Computed values

* TlCrGe2Br8 [P-3]: r2SCAN+U+rVV10 shifted to the HSE06 gap no(589 nm) 2.39, refractive index along the c axis at 589 nm 2.37
* La2IrB10 [Pbam]: r2SCAN (remark: metallic, and in good metals electrons carry most of the heat) Pugh's ductility index (B/G) 1.28, speed of sound (longitudinal) 7.67 km/s, S-wave velocity VS 4.75 km/s, average elastic wave velocity vm 5.24 km/s, characteristic Debye temperature Θ 703 K, κ_min 1.9 W/m-K
* tetragonal CaWO4, W vacancy: r2SCAN with HSE06 band edges transition level ε(2+/+) measured down from the CBM 5.15 eV, transition level ε(−/2−) measured from the VBM 3.30 eV, transition level ε(−/2−) measured down from the CBM 2.38 eV, transition level ε(2−/3−) measured from the VBM 3.57 eV, transition level ε(2−/3−) measured down from the CBM 2.12 eV
* YAu11Ga [C2/m]: r2SCAN real part ε1 of the complex permittivity for 633 nm light -12, imaginary part of the relative permittivity at 633 nm 13